Compound	Space group	Method	Result
monoclinic potassium barium vanadium sulfide (KBaVS4)	No. 11	DFT (PBE)	cell volume per atom 30.0 Å³ per atom
Te–Al pair in 7 µm thick Si doped to 3 × 10¹⁵ cm⁻³	-	VASP (PBE, one k-point)	VBM-referenced energy of the first level 0.834 eV; last defect level's depth below E_c 0.321 eV; log₁₀ J_d -19.6 A/cm²
rhombohedral sodium mercury phosphide (Na4HgP2)	No. 166	r2SCAN+rVV10	mass density 3.27 g cm⁻³; E_hull (compound itself excluded from the hull) -9 meV atom⁻¹; E_coh 2.22 eV/atom
tetragonal sodium zinc tin selenide (Na2ZnSnSe4)	No. 82	hybrid DFT (HSE06)	calculated E_gap 2.34 eV